Simulation summary

MgV2O2F8 (space group C2/m) | HSE06+D3 | volume of the unit cell: 371.9 Å³ | number of formula units Z: 2
CsLiB2C14 (space group Pmm2) | r²SCAN | volume of the unit cell: 217.4 Å³ | number of atoms in the cell: 18 | volume per atom: 12.08 Å³
BaSrAsI (space group R3m) | PET-OMat-S (machine-learned potential) | volume of the unit cell (hexagonal axes, Z = 3): 478.5 Å³ | volume per atom: 39.88 Å³
RbTlTe (space group Pnma) | r2SCAN+rVV10 | volume of the unit cell (Z = 4): 469.6 Å³
RbZn4P2As (space group P4/mmm) | PET-OMat-S (machine-learned potential) | volume of the unit cell: 177.5 Å³ | number of atoms in the cell: 8 | volume per atom: 22.19 Å³
Sc4GaTe3 (space group P2/c) | r²SCAN | volume of the unit cell: 394.9 Å³ | number of formula units Z: 2
AcCuSn (space group P-6m2) | r²SCAN | volume of the unit cell (Z = 1): 82.20 Å³
Sr2Cu2MgO2Se2 (space group I4/mmm) | PBEsol | volume of the unit cell: 294.5 Å³ | number of formula units Z: 2